At the r2SCAN meta-GGA level, monoclinic TmAcW2N6 (C2/c) (remark: 4f levels left out) shows an E_hull of 0.0 meV per atom, a density of 9.05 g cm⁻³ and an E_form (SOC) of -1.240 eV/atom. According to r2SCAN meta-GGA, monoclinic PbAlO(AsO4) (C2/c) has an E_hull of 52 meV per atom, a cohesive energy E_c of 4.90 eV/atom, a density of 6.53 g cm⁻³ and an E_form (SOC) of -1.927 eV/atom.